Computed values

Task: estimate the r2SCAN result for tetragonal ZnRhHf2 in #123.
Answer: Zn-site Vzz 1.76 ×10²¹ V/m², EFG asymmetry parameter η at the Zn site 0.00, magnitude of CQ(Zn) 5.18 MHz and highest-frequency Zn NQR line 1.55 MHz